Calculated properties

When TaC (Fm-3m) is measured, the formation enthalpy is -143.6 kJ/mol (298 K) and the cohesive energy is 8.51 eV per atom (cubic, atomization energy from thermochemical data at 298 K). rock-salt TaC (Fm-3m) was studied in the RPA on formation and cohesion (on r²SCAN's orbitals), where its E_f (RPA) equals -0.73 eV/atom and its RPA atomization energy per atom equals 8.31 eV/atom. In the lab, CuAl2 (I4/mcm) shows a formation enthalpy of -0.139 eV/atom (θ). θ-copper dialuminide was studied in the RPA on formation and cohesion (on r²SCAN's orbitals), where its E_f (RPA) equals -0.15 eV/atom and its RPA atomization energy per atom equals 3.38 eV/atom. rubidium hexafluoroiridate(V) (R-3m, rhombohedral) was studied in the RPA on formation and cohesion (on r²SCAN's orbitals), where its E_f (RPA) equals -1.91 eV/atom. Within the RPA on formation and cohesion (on r²SCAN's orbitals), magnesium metaborate (Pbcn, orthorhombic) is found to have an E_f (RPA) of -2.74 eV/atom and a RPA atomization energy per atom of 5.94 eV/atom.